crystal & symmetry & system & theory & remark & result & observed \\
\hline
CuCo2MnN & #123 & - & r²SCAN & - & formation energy -0.12 eV per atom & - \\
Hf26.9Zr5.1Ba2O66 glass & - & - & r2SCAN+rVV10 & a learned potential made the glass & vibrational specific heat (harmonic, T = 100 K) 0.124 kJ/(kg K); vibrational specific heat (harmonic, T = 150 K) 0.183 kJ/(kg K); vibrational specific heat (harmonic, T = 200 K) 0.229 kJ/(kg K); vibrational specific heat (harmonic, T = 250 K) 0.264 kJ/(kg K); vibrational specific heat (harmonic, T = 300 K) 0.289 kJ/(kg K); vibrational specific heat (harmonic, T = 400 K) 0.321 kJ/(kg K) & - \\
α-Li2O & - & - & r²SCAN & - & total magnetic moment per atom 0.00 Bohr magnetons per atom & - \\
Sc3AsTe3 & #11 & - & SevenNet-0 (machine-learned potential) & - & K0 31 GPa & - \\
KYVCl6 & P-31c & - & r2SCAN+U+rVV10 & - & me* in the ab plane 4.2 m₀; electron mass parallel to the c-axis 21 m₀ & - \\
Cd2Sn2Sb3P & C2 & - & r2SCAN+rVV10 & - & energy above the hull (EAH) 17 meV/atom; cohesive energy per atom 2.75 eV per atom; calculated density 5.60 g cm⁻³; formation enthalpy with spin-orbit coupling -0.064 eV per atom & - \\
C8H14O10S2 & #4 & - & r2SCAN+rVV10 shifted to the HSE06 gap & - & long-wavelength index of refraction 1.58; high-frequency dielectric constant ε∞ 2.51; refractive index n (λ = 589 nm) 1.60; Δn(λ → ∞) 0.039; birefringence at 589 nm 0.041; Abbe's number 73 & - \\
GdRbTeSe & #160 & - & r2SCAN+rVV10 shifted to the HSE06 gap & - & real part of the refractive index at 589 nm with the electric field perpendicular to c 2.77; refractive index at 589 nm for light polarized along c 2.49 & - \\
SrCa4(PO4)3F & P63 & at 300 K & r²SCAN & - & frequency ω at which the normalized cumulative κL of 100 nm grains reaches 50% 65 cm-1; frequency ω at which the normalized cumulative κL of 100 nm grains reaches 90% 227 cm-1 & - \\
Ru4PdAl5 & P4/mmm & 99Ru Mössbauer spectrum & r²SCAN & - & mean IS (vs. metallic Ru) -0.40 mm/s & - \\
W3RhB3 & Cmcm & - & r²SCAN & - & ρλ figure of merit along the worst transport axis 21.7 ×10⁻¹⁶ Ω m² & - \\
BaSc2Te4 & Pnma & interstitial H & r2SCAN+rVV10, against HSE06's band edges & - & donor level below the CBM 0.50 eV; defect acceptor level above the valence band edge 0.53 eV; ionization energy of the deepest defect level, measured from the nearer band edge 0.50 eV; H⁺ interstitial formation energy at the valence band edge 1.37 eV & - \\
InMnCsTe3 & #15 & - & r2SCAN+rVV10 & - & Cs 5p electron count per atom (filled states) 6.0; centroid of the occupied Cs 5p PDOS (E_VBM = 0) -8.31 eV; Mn 3d electron count per atom (filled states) 5.4; centroid of the occupied Mn 3d PDOS (E_VBM = 0) -2.60 eV; In 5s electron count per atom (filled states) 1.1; centroid of the occupied In 5s PDOS (E_VBM = 0) -5.58 eV & - \\
MgGeO3 & P21/m & - & r2SCAN+rVV10 shifted to the HSE06 gap & - & long-wavelength index of refraction 1.69; high-frequency dielectric constant ε∞ 2.87; refractive index n (λ = 589 nm) 1.71; Δn(λ → ∞) 0.025; birefringence at 589 nm 0.025; Abbe's number 51 & MgGeO3 (phase not stated): refractive index = 1.741 (at 589 nm, least principal value) \\
RhAsP & #4 & - & HSE & - & calculated energy band gap 0.86 eV & - \\
AcPb2NaSe4 & #139 & - & r2SCAN+rVV10 & - & dNN(Na–Se) 3.07 angstrom; dNN(Ac–Se) 3.08 angstrom; dNN(Pb–Se) 3.08 angstrom & - \\
Mo2V5Ta & #139 & - & r²SCAN & - & site-resolved magnetic moment (Mo) -0.07 Bohr magnetons & - \\
NiV3Hf2 & #166 & - & r²SCAN & - & Fermi-level DOS projected onto Hf 5d orbitals (per eV per Hf atom) 0.52; Fermi-level DOS projected onto V 3d orbitals (per eV per V atom) 1.09; Fermi-level DOS projected onto Ni 3d orbitals (per eV per Ni atom) 0.54 & - \\
HfZrO4 & Pc & Sc on Hf's site next to Y on Hf's site, an ordered alloy & HSE & - & metastable E(−/0) - E_VBM 1.09 eV; metastable E_CBM - E(−/0) 4.49 eV; metastable E(2−/−) - E_VBM 0.93 eV; metastable E_CBM - E(2−/−) 4.65 eV & - \\
PtCoFe2 & #225 & - & r²SCAN & - & mean atomic volume 13.0 Å3/atom & - \\
Pb5C3Ge2 & #156 & - & SCAN & doubtful: it includes the strain energy of another functional's geometry & formation energy 1.10 eV per atom & - \\
BeCdSe2 & #122 & - & r²SCAN & - & electron DOS effective mass 0.19 m₀; effective density of states for electrons at T = 300 K 2.1e+18 cm^-3; gap to the next-higher conduction band 0.71 eV; mh* 0.71 m₀; valence-band density-of-states effective mass 0.84 m₀; VB effective density of states at 300 K 1.9e+19 cm^-3 & - \\
Ga2Pt2Ba & #14 & - & r²SCAN & - & second-order elastic constant C11 133 GPa; second-order elastic constant C12 71.6 GPa; second-order elastic constant C13 66.3 GPa; second-order elastic constant C22 85.3 GPa; second-order elastic constant C23 65.7 GPa; second-order elastic constant C33 109 GPa & - \\
Ba2MgPd4Ge3 & P-4m2 & - & r²SCAN & - & Mg quadrupolar coupling magnitude 4.88 MHz; max. NQR freq. (Mg) 1.46 MHz & - \\
PtCo4Fe & #191 & - & r²SCAN & - & formation energy -0.06 eV per atom & - \\
InB4O7 & #31 & at 300 K & r²SCAN & - & force from third-order IFCs as % of that from second-order IFCs at classical thermal displacements 10; percentage contribution of four-phonon processes to the scattering of heat-carrying phonons 10; coherence contribution to lattice thermal conductivity in percent 7 & - \\
AgPuTiS4 & Imma & - & HSE & - & calculated energy band gap 0.14 eV & - \\
KCuZrTe2Se & Cmcm & - & r2SCAN+rVV10 & - & mean Bader effective charge QB of K 0.80 e; mean Bader effective charge QB of Cu 0.25 e; mean Bader effective charge QB of Zr 1.87 e; mean Bader effective charge QB of Te -0.93 e; mean Bader effective charge QB of Se -1.05 e & - \\
HgZnSnTe4 & P-421m & - & r2SCAN+rVV10 & - & total magnetic moment per atom 0.00 Bohr magnetons per atom & - \\
Pm-3m Ti3AlN(111) on P-3m1 HfS2(0001) & - & - & r2SCAN+rVV10 & this method failed a lab check: work of separation & work per unit area to separate the interface into two free surfaces 1.94 J m-2 & - \\
α-Bi2O3 & P21/c & electrons & r2SCAN + spin-orbit coupling & - & (S²σ/τ)_max at T = 300 K 13 ×10¹⁰ W/(m K² s); (S²σ/τ)_max at T = 600 K 27 ×10¹⁰ W/(m K² s); (S²σ/τ)_max at T = 900 K 34 ×10¹⁰ W/(m K² s) & - \\
SrBaSeSO8 & #156 & -1% biaxial strain in the (10-10) plane & HSE & - & calculated lowest direct bandgap 6.237 eV & - \\